First-principles data

Formula; Symmetry; Case; Method; Result
Sc2AgGa3; Fmmm; -; r²SCAN; net magnetization 0.00 μB per atom
orthorhombic Na2MnI2Br2; Cmmm; -; r2SCAN+U+rVV10; "E_hull 14 meV/atom; theoretical density 4.00 g/cc; energy of formation including the spin-orbit interaction -1.368 eV/atom"
orthorhombic BaZnMnTe3; Cmcm; -; r2SCAN+rVV10; "E_hull 61 meV/atom; energy of cohesion 3.50 eV/atom; theoretical density 5.92 g/cc; energy of formation including the spin-orbit interaction -1.012 eV/atom"
trigonal BaMg2FeH8; P-3m1; conduction electrons; r2SCAN+SOC; "thermopower at 900 K for a doping level of 1e+18 cm⁻³ -701 μV K⁻¹; thermopower at 900 K for a doping level of 1e+19 cm⁻³ -503 μV K⁻¹; thermopower at 900 K for a doping level of 1e+20 cm⁻³ -306 μV K⁻¹; thermopower at 900 K for a doping level of 1e+21 cm⁻³ -127 μV K⁻¹"
monoclinic Ca2Pd2Sb; C2/c; -; r²SCAN; "interband imaginary permittivity ε″ at 0.5 eV 45; interband imaginary permittivity ε″ at 0.75 eV 24; interband imaginary permittivity ε″ at 1 eV 21; interband imaginary permittivity ε″ at 1.25 eV 23; interband imaginary permittivity ε″ at 1.5 eV 21; interband imaginary permittivity ε″ at 2 eV 16"
monoclinic Sr2ZnAsN; P21/m; -; r²SCAN; static εr 16.7
monoclinic YCu2Te3; C2/m; -; r2SCAN+rVV10; "plasma frequency 2.35 eV; vF,rms 3.69 ×10⁵ m/s; ρλ 34.1 ×10⁻¹⁶ Ω m²; ωp,min 1.61 eV; largest principal plasma frequency 3.24 eV; resistivity–mean free path product along the best axis 17.7 ×10⁻¹⁶ Ω m²"
PtGaSi; P4/nmm; -; GGA-PBEsol; theoretical E_gap 0.00 eV
Y0.5Ba0.5Si; Cmcm; randomly mixed alloy; r²SCAN; "mixing energy per atom (ΔE_mix) 152.2 meV/atom; regular-solution coefficient of the mixing energy 1.218 eV per shared site; theoretical density 4.46 g/cc; (V − V_Vegard)/V_Vegard -0.4 %"
monoclinic Nb5Se8; C2/m; -; r2SCAN+rVV10; "Nb 4d contribution to N(EF) in states per eV per Nb atom 0.54; Se 4p contribution to N(EF) in states per eV per Se atom 0.10"
triclinic AgNiO(AsO4); P-1; -; r2SCAN+U; "Pugh ratio (K/G) 1.75; P-wave velocity VP 4.90 km s⁻¹; transverse elastic wave velocity vt 2.79 km s⁻¹; Debye velocity 3.10 km s⁻¹; θD 403 K; minimum lattice thermal conductivity 1.1 W/m·K"
tetragonal Sc5Mg2Ni2Pd; P4/mbm; -; r²SCAN; "interband imaginary permittivity ε″ at 0.5 eV 88; interband imaginary permittivity ε″ at 0.75 eV 64; interband imaginary permittivity ε″ at 1 eV 37; interband imaginary permittivity ε″ at 1.25 eV 24; interband imaginary permittivity ε″ at 1.5 eV 21; interband imaginary permittivity ε″ at 2 eV 13"